Simulation summary

Formula	Space group	Theory	Result
hexagonal SnPtDy	P-62m	DFT (r2SCAN)	Drude plasma energy ħΩ_p 2.95 eV; rms band velocity at the Fermi level 5.01 ×10⁵ m/s; ρ·λ 29.2 ×10⁻¹⁶ Ω m²; minimum plasma energy ħω_p 2.31 eV; ħω_p (max) 3.94 eV; product of resistivity and electron mean free path along the most favourable axis 16.1 ×10⁻¹⁶ Ω m²
Ca3Cu6Zn2	Im-3m	DFT (r2SCAN)	Drude plasma energy ħΩ_p 4.29 eV; rms band velocity at the Fermi level 5.05 ×10⁵ m/s; ρ·λ 14.4 ×10⁻¹⁶ Ω m²
tetragonal Ga2Ru3Ta	P4/mmm	DFT (r2SCAN)	Drude plasma energy ħΩ_p 4.61 eV; rms band velocity at the Fermi level 6.41 ×10⁵ m/s; ρ·λ 15.4 ×10⁻¹⁶ Ω m²; minimum plasma energy ħω_p 4.06 eV; ħω_p (max) 4.86 eV; product of resistivity and electron mean free path along the most favourable axis 14.7 ×10⁻¹⁶ Ω m²
orthorhombic IrTa2B2	Immm	DFT (r2SCAN)	Drude plasma energy ħΩ_p 4.51 eV; rms band velocity at the Fermi level 4.65 ×10⁵ m/s; ρ·λ 12.3 ×10⁻¹⁶ Ω m²; minimum plasma energy ħω_p 3.81 eV; ħω_p (max) 5.64 eV; product of resistivity and electron mean free path along the most favourable axis 7.85 ×10⁻¹⁶ Ω m²
orthorhombic PdZrSi	Pnma	DFT (r2SCAN)	Drude plasma energy ħΩ_p 1.05 eV; rms band velocity at the Fermi level 3.34 ×10⁵ m/s; ρ·λ 154 ×10⁻¹⁶ Ω m²; minimum plasma energy ħω_p 0.94 eV; ħω_p (max) 1.24 eV; product of resistivity and electron mean free path along the most favourable axis 117 ×10⁻¹⁶ Ω m²
orthorhombic RuFeY	Imma	DFT (r2SCAN)	Drude plasma energy ħΩ_p 3.74 eV; rms band velocity at the Fermi level 3.58 ×10⁵ m/s; ρ·λ 13.6 ×10⁻¹⁶ Ω m²; minimum plasma energy ħω_p 3.30 eV; ħω_p (max) 4.47 eV; product of resistivity and electron mean free path along the most favourable axis 10.5 ×10⁻¹⁶ Ω m²
rhombohedral Fe12SrB6	R-3m	DFT (r2SCAN)	Drude plasma energy ħΩ_p 3.08 eV; rms band velocity at the Fermi level 2.82 ×10⁵ m/s; ρ·λ 16.9 ×10⁻¹⁶ Ω m²; minimum plasma energy ħω_p 3.06 eV; ħω_p (max) 3.14 eV; product of resistivity and electron mean free path along the most favourable axis 15.1 ×10⁻¹⁶ Ω m²
tetragonal Rh4Mg	I4/m	DFT (r2SCAN)	Drude plasma energy ħΩ_p 3.53 eV; rms band velocity at the Fermi level 2.68 ×10⁵ m/s; ρ·λ 12.3 ×10⁻¹⁶ Ω m²; minimum plasma energy ħω_p 3.36 eV; ħω_p (max) 3.86 eV; product of resistivity and electron mean free path along the most favourable axis 10.3 ×10⁻¹⁶ Ω m²